Computed values

[r²SCAN+rVV10] CdxMg1−xGeAs2 (x = 0.875) (I-42d), randomly mixed alloy: average Cd–As nearest-neighbor distance = 2.64 Å, average Mg–As nearest-neighbor distance = 2.60 Å
[r²SCAN] CuGaxRh1−xO2 (x = 0.5) (R-3m), randomly mixed alloy: average Ga–O nearest-neighbor distance = 1.99 Å, average Rh–O nearest-neighbor distance = 2.05 Å
[r²SCAN+rVV10] Mo0.95Hf0.05Se2 (R3m), random alloy: average Mo–Se nearest-neighbor distance = 2.53 Å, average Hf–Se nearest-neighbor distance = 2.62 Å
[r²SCAN] Ni1−xCox (x = 0.508) (Fm-3m), randomly mixed alloy: mean nearest-neighbour Ni–Ni distance = 2.46 Å, average Ni–Co nearest-neighbor distance = 2.47 Å, mean nearest-neighbour Co–Co distance = 2.46 Å
[r²SCAN] Ca0.5Ce0.5Rh2 (Fd-3m), random alloy: mean nearest-neighbour Ca–Ca distance = 3.17 Å, average Ca–Ce nearest-neighbor distance = 3.27 Å, average Ca–Rh nearest-neighbor distance = 3.13 Å, mean nearest-neighbour Ce–Ce distance = 3.32 Å, average Ce–Rh nearest-neighbor distance = 3.10 Å
[r²SCAN] Al1.75Sc0.25O3 (R-3c), random alloy: average Al–O nearest-neighbor distance = 1.93 Å, average Sc–O nearest-neighbor distance = 2.06 Å
[r²SCAN] LuxBi1−xVO4 (x = 0.875) (I4_1/amd), randomly mixed alloy: average Lu–O nearest-neighbor distance = 2.33 Å, average Bi–O nearest-neighbor distance = 2.41 Å
[r²SCAN+rVV10] Ge0.629Pb0.371Te (R3m), random alloy: average Ge–Te nearest-neighbor distance = 3.09 Å, average Pb–Te nearest-neighbor distance = 3.22 Å
[r²SCAN+rVV10] Sr2.25Ca0.75SiO (Pnma), randomly mixed alloy: average Sr–O nearest-neighbor distance = 2.53 Å, average Ca–O nearest-neighbor distance = 2.40 Å